DFT results

| crystal | symmetry | theory | result |
|---|---|---|---|
| Pd$_2$B (palladium boride) | C2/m, no. 12 | r2SCAN meta-GGA | volume of the conventional unit cell (Z = 4) 144.1 Å³; volume per atom 12.01 Å³ |
| rhombohedral NiLaO$_3$ | - | DFT (PBEsol) | unit cell volume (hexagonal axes) 328.5 Å³; number of atoms in the cell 30 |
| SiS2 | P6222 | DFT (PBE) | volume of the conventional unit cell (9 atoms) 241.8 Å³ |
| Ca2SeF2 | I4/mmm | r2SCAN meta-GGA | volume of the unit cell 174.7 Å³; number of atoms in the cell 10 |
| CrAu5 | Amm2 | r2SCAN meta-GGA | volume of the conventional unit cell (12 atoms) 207.0 Å³ |
| Hg$_2$AsI | P3m1, no. 156 | DFT (PBE) | unit cell volume 146.3 Å³; number of formula units Z 1 |
| ordered Ni$_4$PdAl$_{0.5}$Ga$_{2.5}$ | I4/mmm, no. 139 | r2SCAN meta-GGA | volume of the conventional unit cell (32 atoms) 386.5 Å³ |
| ZnSO4 | I-42m | r2SCAN+rVV10 | volume of the unit cell 131.2 Å³; number of atoms in the cell 12 |
| Ag$_2$Dy$_2$Ba$_3$O$_5$Te$_2$ | Cmcm, no. 63 | r2SCAN+rVV10 | conventional cell volume 1173 Å³; number of formula units Z 4 |
| Ruddlesden-Popper Ba2PbO4 | I4/mmm | PET-OMAD-S (machine-learned potential) | cell volume (14 atoms) 247.1 Å³ |
| LaCoBN | P4/nmm | PET-OMAD-S (machine-learned potential) | unit-cell volume (8 atoms) 100.3 Å³ |
| SrSnCdSb$_2$ (strontium tin cadmium antimonide) | Cmc2$_1$, no. 36 | r2SCAN meta-GGA | unit cell volume (20 atoms) 624.7 Å³ |
| intermetallic Pt$_3$Cu$_4$ | R3m, no. 160 | r2SCAN meta-GGA | unit cell volume (hexagonal axes) 281.0 Å³; number of formula units Z 3 |
| hexagonal Na$_3$Sb | P6$_3$/mmc, no. 194 | r2SCAN+rVV10 | unit cell volume (8 atoms) 230.0 Å³ |
| LaCoSb2 | P4/nmm | DFT (PBEsol) | unit cell volume 187.6 Å³; number of atoms in the cell 8 |
| Cr$_2$VMoO$_8$ (chromium vanadium molybdenum oxide) | C2, no. 5 | r2SCAN+U | conventional cell volume (24 atoms) 246.2 Å³ |
| Cu5FeSe6 | P3m1 | PET-OMat-S (machine-learned potential) | conventional cell volume 239.3 Å³; number of atoms in the cell 12 |
| LiPO2 | P3m1 | PBE+D3(BJ) | cell volume V (Z = 1) 47.43 Å³ |
| YMo5 | P6/mmm | r2SCAN meta-GGA | volume of the conventional unit cell (Z = 1) 112.7 Å³ |
| ZrW$_2$AlC$_2$ (zirconium tungsten aluminum carbide) | P6$_3$/mmc, no. 194 | BEEF-vdW | unit cell volume 158.5 Å³; number of atoms in the cell 12; volume per atom 13.21 Å³ |
| MgTe | F-43m | HSE06 hybrid DFT | cell volume (Z = 4) 270.2 Å³ |
| GaBrCl$_2$ | Fddd, no. 70 | r2SCAN+rVV10 | unit cell volume (64 atoms) 1533 Å³ |
| Cs$_2$KAgF$_6$ (cesium potassium silver fluoride) | Fm$\bar{3}$m, no. 225 | OFR2 | volume of the conventional unit cell 761.9 Å³; number of atoms in the cell 40 |
| SrCaTi$_2$O$_6$ (strontium calcium titanium oxide) | Imm2, no. 44 | DFT-LDA | unit cell volume 223.4 Å³; number of formula units Z 2 |
| Ca2HgSn | Fm-3m | r2SCAN meta-GGA | unit cell volume 447.2 Å³; number of formula units Z 4 |
| ScZr$_2$N$_3$ (scandium zirconium nitride) | P6$_3$mc, no. 186 | r2SCAN meta-GGA | unit-cell volume 142.1 Å³; number of formula units Z 2; volume per atom 11.84 Å³ |
| LiB$_3$O$_5$ | P2$_1$, no. 4 | r2SCAN meta-GGA | unit cell volume 130.7 Å³; number of formula units Z 2; volume per atom 7.260 Å³ |
| LaReSi (lanthanum rhenium silicide) | P4/nmm, no. 129 | r2SCAN meta-GGA | conventional cell volume (6 atoms) 133.1 Å³ |
| FeAl2(PO4)3 | R-3c | r2SCAN+U | cell volume (hexagonal axes, Z = 6) 1193 Å³; volume per atom 11.05 Å³ |
| Ag2Tl2S3Se | C2 | DFT (PBEsol) | cell volume 411.4 Å³; number of formula units Z 2 |
| Mg$_6$S$_5$Te | Cm, no. 8 | DFT (PBEsol) | volume of the conventional unit cell 579.0 Å³; number of atoms in the cell 24 |
| Na$_2$PdBr$_6$ (sodium palladium bromide) | R$\bar{3}$, no. 148 | PET-OMat-S+D3(BJ) (machine-learned potential) | cell volume (hexagonal axes, Z = 3) 719.8 Å³ |